Ag2InSnS4 in Pmn21 / r²SCAN+rVV10 / energy above hull 124 meV/atom / cohesive energy 3.47 eV/atom / states at Fermi level 0.19 per eV per atom / unenhanced Sommerfeld coefficient 3.60 mJ/(mol K²) / density 4.87 g/cm³ / formation energy with spin-orbit coupling -0.373 eV/atom